{"compound": "SnPdRh2", "space_group": "P4/mmm, No. 123", "method": "r2SCAN", "number of 4d electrons per rhodium atom in filled states": 8.4, "EF-referenced center of mass of the occupied Rh 4d partial DOS [eV]": -2.35, "number of 4d electrons per palladium atom in filled states": 9.2, "EF-referenced center of mass of the occupied Pd 4d partial DOS [eV]": -3.25, "number of 5s electrons per tin atom in filled states": 1.3, "EF-referenced center of mass of the occupied Sn 5s partial DOS [eV]": -8.11}
{"compound": "SrHfF6", "space_group": "P21/c", "method": "r2SCAN", "number of 5d electrons per hafnium atom in filled states": 1.4, "centre of gravity of the occupied Hf 5d states with respect to the top of the valence band [eV]": -2.39, "number of 2p electrons per fluorine atom in filled states": 5.6, "centre of gravity of the occupied F 2p states with respect to the top of the valence band [eV]": -1.27}
{"compound": "GaAg6Mg", "space_group": "P-1, No. 2", "method": "r2SCAN", "number of 4d electrons per silver atom in filled states": 9.8, "EF-referenced center of mass of the occupied Ag 4d partial DOS [eV]": -5.00, "number of 4s electrons per gallium atom in filled states": 1.6, "EF-referenced center of mass of the occupied Ga 4s partial DOS [eV]": -6.07, "number of 4p electrons per gallium atom in filled states": 2.6, "EF-referenced center of mass of the occupied Ga 4p partial DOS [eV]": -3.14}
{"compound": "SnPt2SrSb", "space_group": "P4/nmm, No. 129", "method": "r2SCAN", "number of 5s electrons per antimony atom in filled states": 1.7, "EF-referenced center of mass of the occupied Sb 5s partial DOS [eV]": -10.17, "number of 5p electrons per antimony atom in filled states": 3.7, "EF-referenced center of mass of the occupied Sb 5p partial DOS [eV]": -3.96}
{"compound": "Sn2CuCoZr2", "space_group": "P3m1, No. 156", "method": "r2SCAN", "number of 5s electrons per tin atom in filled states": 1.3, "EF-referenced center of mass of the occupied Sn 5s partial DOS [eV]": -8.49, "number of 5p electrons per tin atom in filled states": 3.2, "EF-referenced center of mass of the occupied Sn 5p partial DOS [eV]": -3.32}
{"compound": "K2SnP2O7", "space_group": "P21/c", "method": "r2SCAN", "number of 3p electrons per potassium atom in filled states": 6.0, "centre of gravity of the occupied K 3p states with respect to the top of the valence band [eV]": -11.63, "number of 5s electrons per tin atom in filled states": 1.6, "centre of gravity of the occupied Sn 5s states with respect to the top of the valence band [eV]": -3.25, "number of 5p electrons per tin atom in filled states": 1.1, "centre of gravity of the occupied Sn 5p states with respect to the top of the valence band [eV]": -3.02}
{"compound": "Ag3PtMg4", "space_group": "P4/mmm, No. 123", "method": "r2SCAN", "number of 5d electrons per platinum atom in filled states": 9.5, "EF-referenced center of mass of the occupied Pt 5d partial DOS [eV]": -3.16, "number of 4d electrons per silver atom in filled states": 9.9, "EF-referenced center of mass of the occupied Ag 4d partial DOS [eV]": -5.44}
{"compound": "Ga2SrO4", "space_group": "P2_1/c, No. 14", "method": "r2SCAN", "number of 4s electrons per gallium atom in filled states": 0.5, "centre of gravity of the occupied Ga 4s states with respect to the top of the valence band [eV]": -4.89, "number of 4p electrons per gallium atom in filled states": 0.8, "centre of gravity of the occupied Ga 4p states with respect to the top of the valence band [eV]": -2.74, "number of 2p electrons per oxygen atom in filled states": 5.1, "centre of gravity of the occupied O 2p states with respect to the top of the valence band [eV]": -1.51}
{"compound": "Ba2AgZrSe5", "space_group": "Cmc21", "method": "r2SCAN+rVV10", "number of 4d electrons per silver atom in filled states": 9.7, "EF-referenced center of mass of the occupied Ag 4d partial DOS [eV]": -3.90, "number of 5p electrons per barium atom in filled states": 6.0, "EF-referenced center of mass of the occupied Ba 5p partial DOS [eV]": -12.46, "number of 4d electrons per zirconium atom in filled states": 2.6, "number of 4p electrons per selenium atom in filled states": 4.9}
{"compound": "RhMg2", "space_group": "Pnma, No. 62", "method": "r2SCAN", "number of 4d electrons per rhodium atom in filled states": 9.0, "EF-referenced center of mass of the occupied Rh 4d partial DOS [eV]": -1.94}
{"compound": "InAu8", "space_group": "I4/mmm, No. 139", "method": "r2SCAN", "number of 5d electrons per gold atom in filled states": 9.7, "EF-referenced center of mass of the occupied Au 5d partial DOS [eV]": -4.49, "number of 5s electrons per indium atom in filled states": 1.3, "EF-referenced center of mass of the occupied In 5s partial DOS [eV]": -6.36, "number of 5p electrons per indium atom in filled states": 2.4, "EF-referenced center of mass of the occupied In 5p partial DOS [eV]": -4.46}
{"compound": "MnRb2H5", "space_group": "P4/mmm, No. 123", "method": "r2SCAN", "number of 4p electrons per rubidium atom in filled states": 6.0, "centre of gravity of the occupied Rb 4p states with respect to the top of the valence band [eV]": -12.06, "number of 3d electrons per manganese atom in filled states": 5.4, "centre of gravity of the occupied Mn 3d states with respect to the top of the valence band [eV]": -3.52, "number of 1s electrons per hydrogen atom in filled states": 1.4, "centre of gravity of the occupied H 1s states with respect to the top of the valence band [eV]": -3.57}
{"compound": "ZrCuSr2Se5", "space_group": "Cmc2_1, No. 36", "method": "r2SCAN+rVV10", "number of 3d electrons per copper atom in filled states": 9.6, "EF-referenced center of mass of the occupied Cu 3d partial DOS [eV]": -2.45, "number of 4d electrons per zirconium atom in filled states": 2.7, "number of 4p electrons per selenium atom in filled states": 4.9, "EF-referenced center of mass of the occupied Se 4p partial DOS [eV]": -2.36}
{"compound": "Bi3Ni3TaMg2", "space_group": "Cc, No. 9", "method": "r2SCAN", "number of 6p electrons per bismuth atom in filled states": 4.0, "centre of gravity of the occupied Bi 6p states with respect to the top of the valence band [eV]": -3.76}
{"compound": "FeLa2BaS5", "space_group": "I4/mcm, No. 140", "method": "r2SCAN", "number of 5p electrons per barium atom in filled states": 6.0, "centre of gravity of the occupied Ba 5p states with respect to the top of the valence band [eV]": -13.62, "number of 5d electrons per lanthanum atom in filled states": 1.8, "number of 4f electrons per lanthanum atom in filled states": 0.2, "centre of gravity of the occupied La 4f states with respect to the top of the valence band [eV]": -2.60, "number of 3d electrons per iron atom in filled states": 6.3}
{"compound": "Ba6P3S", "space_group": "P2_1/c, No. 14", "method": "r2SCAN+rVV10", "number of 5p electrons per barium atom in filled states": 6.0, "EF-referenced center of mass of the occupied Ba 5p partial DOS [eV]": -14.22, "number of 3p electrons per phosphorus atom in filled states": 4.9, "EF-referenced center of mass of the occupied P 3p partial DOS [eV]": -1.92, "number of 3p electrons per sulfur atom in filled states": 5.5, "EF-referenced center of mass of the occupied S 3p partial DOS [eV]": -3.78}
{"compound": "C7H7ClCuNO2", "space_group": "P21/c", "method": "r2SCAN+rVV10", "number of 2p electrons per nitrogen atom in filled states": 3.3, "centre of gravity of the occupied N 2p states with respect to the top of the valence band [eV]": -5.91, "number of 1s electrons per hydrogen atom in filled states": 0.6, "centre of gravity of the occupied H 1s states with respect to the top of the valence band [eV]": -6.84, "number of 3d electrons per copper atom in filled states": 9.8, "centre of gravity of the occupied Cu 3d states with respect to the top of the valence band [eV]": -0.90}
{"compound": "Pt5Mg2Si", "space_group": "Pbam, No. 55", "method": "r2SCAN", "number of 5d electrons per platinum atom in filled states": 9.2, "EF-referenced center of mass of the occupied Pt 5d partial DOS [eV]": -3.70, "number of 3p electrons per silicon atom in filled states": 3.0, "EF-referenced center of mass of the occupied Si 3p partial DOS [eV]": -5.16}
{"compound": "MgCaSi", "space_group": "P2_1/m, No. 11", "method": "r2SCAN", "number of 3p electrons per silicon atom in filled states": 4.4, "centre of gravity of the occupied Si 3p states with respect to the top of the valence band [eV]": -1.96}
{"compound": "CoPO4", "space_group": "Pc", "method": "r2SCAN+U", "number of 3d electrons per cobalt atom in filled states": 6.8, "centre of gravity of the occupied Co 3d states with respect to the top of the valence band [eV]": -4.52, "number of 3p electrons per phosphorus atom in filled states": 1.0, "centre of gravity of the occupied P 3p states with respect to the top of the valence band [eV]": -5.20, "number of 2p electrons per oxygen atom in filled states": 5.1, "centre of gravity of the occupied O 2p states with respect to the top of the valence band [eV]": -3.00}
{"compound": "Ir5Ru2Mn", "space_group": "I4/mmm, No. 139", "method": "r2SCAN", "number of 3d electrons per manganese atom in filled states": 5.6, "EF-referenced center of mass of the occupied Mn 3d partial DOS [eV]": -2.99, "number of 4d electrons per ruthenium atom in filled states": 7.1, "EF-referenced center of mass of the occupied Ru 4d partial DOS [eV]": -3.39, "number of 5d electrons per iridium atom in filled states": 7.9, "EF-referenced center of mass of the occupied Ir 5d partial DOS [eV]": -3.69}
{"compound": "EuRb2F6", "space_group": "P-3m1, No. 164", "method": "r2SCAN", "number of 4p electrons per rubidium atom in filled states": 6.0, "centre of gravity of the occupied Rb 4p states with respect to the top of the valence band [eV]": -6.88, "number of 5d electrons per europium atom in filled states": 1.1, "centre of gravity of the occupied Eu 5d states with respect to the top of the valence band [eV]": -2.13, "number of 4f electrons per europium atom in filled states": 5.9, "centre of gravity of the occupied Eu 4f states with respect to the top of the valence band [eV]": -1.51}
{"compound": "ZrO2", "space_group": "Pnma", "method": "r2SCAN", "number of 4d electrons per zirconium atom in filled states": 1.7, "centre of gravity of the occupied Zr 4d states with respect to the top of the valence band [eV]": -3.09, "number of 2p electrons per oxygen atom in filled states": 4.9, "centre of gravity of the occupied O 2p states with respect to the top of the valence band [eV]": -2.11}
{"compound": "NpLa3O7", "space_group": "P-1, No. 2", "method": "r2SCAN+U", "number of 5d electrons per lanthanum atom in filled states": 1.1, "centre of gravity of the occupied La 5d states with respect to the top of the valence band [eV]": -3.09, "number of 4f electrons per lanthanum atom in filled states": 0.2, "centre of gravity of the occupied La 4f states with respect to the top of the valence band [eV]": -2.14, "number of 6d electrons per neptunium atom in filled states": 1.5, "centre of gravity of the occupied Np 6d states with respect to the top of the valence band [eV]": -3.98}
{"compound": "AlIn2YS6", "space_group": "C2/c, No. 15", "method": "r2SCAN+rVV10", "number of 4d electrons per yttrium atom in filled states": 1.6, "number of 5s electrons per indium atom in filled states": 0.9, "centre of gravity of the occupied In 5s states with respect to the top of the valence band [eV]": -6.01, "number of 5p electrons per indium atom in filled states": 1.5, "number of 3p electrons per aluminum atom in filled states": 1.6, "number of 3p electrons per sulfur atom in filled states": 4.7}
{"compound": "Na2TmWO8P", "space_group": "Ibca, No. 73", "method": "r2SCAN", "number of 2p electrons per oxygen atom in filled states": 4.9, "centre of gravity of the occupied O 2p states with respect to the top of the valence band [eV]": -1.91}
{"compound": "C9H14ClNO6", "space_group": "C2/c, No. 15", "method": "r2SCAN+rVV10", "number of 2p electrons per carbon atom in filled states": 2.5, "centre of gravity of the occupied C 2p states with respect to the top of the valence band [eV]": -4.77, "number of 1s electrons per hydrogen atom in filled states": 0.5, "centre of gravity of the occupied H 1s states with respect to the top of the valence band [eV]": -5.46, "number of 2p electrons per oxygen atom in filled states": 4.8, "centre of gravity of the occupied O 2p states with respect to the top of the valence band [eV]": -3.42}
{"compound": "Li2AgBi", "space_group": "F-43m", "method": "r2SCAN", "number of 4d electrons per silver atom in filled states": 9.9, "EF-referenced center of mass of the occupied Ag 4d partial DOS [eV]": -5.56, "number of 6s electrons per bismuth atom in filled states": 1.8, "EF-referenced center of mass of the occupied Bi 6s partial DOS [eV]": -11.73, "number of 6p electrons per bismuth atom in filled states": 4.5, "EF-referenced center of mass of the occupied Bi 6p partial DOS [eV]": -3.15}
{"compound": "C19H21NO3", "space_group": "P1, No. 1", "method": "r2SCAN+rVV10", "number of 2p electrons per nitrogen atom in filled states": 3.4, "centre of gravity of the occupied N 2p states with respect to the top of the valence band [eV]": -5.12}
{"compound": "BiPbO2At", "space_group": "I4mm, No. 107", "method": "r2SCAN", "number of 6p electrons per bismuth atom in filled states": 1.5, "centre of gravity of the occupied Bi 6p states with respect to the top of the valence band [eV]": -4.01, "number of 2p electrons per oxygen atom in filled states": 4.9, "centre of gravity of the occupied O 2p states with respect to the top of the valence band [eV]": -3.24, "number of 6p electrons per astatine atom in filled states": 5.4, "centre of gravity of the occupied At 6p states with respect to the top of the valence band [eV]": -1.52}
{"compound": "Au10SrGe2", "space_group": "Fmmm, No. 69", "method": "r2SCAN", "number of 5d electrons per gold atom in filled states": 9.7, "EF-referenced center of mass of the occupied Au 5d partial DOS [eV]": -4.41, "number of 4s electrons per germanium atom in filled states": 1.7, "EF-referenced center of mass of the occupied Ge 4s partial DOS [eV]": -8.20, "number of 4p electrons per germanium atom in filled states": 2.9, "EF-referenced center of mass of the occupied Ge 4p partial DOS [eV]": -4.19}
{"compound": "Rh2CoTe6", "space_group": "C2/m, No. 12", "method": "r2SCAN+rVV10", "number of 3d electrons per cobalt atom in filled states": 8.0, "EF-referenced center of mass of the occupied Co 3d partial DOS [eV]": -1.57, "number of 4d electrons per rhodium atom in filled states": 8.4, "EF-referenced center of mass of the occupied Rh 4d partial DOS [eV]": -2.66, "number of 5s electrons per tellurium atom in filled states": 1.8, "EF-referenced center of mass of the occupied Te 5s partial DOS [eV]": -11.52}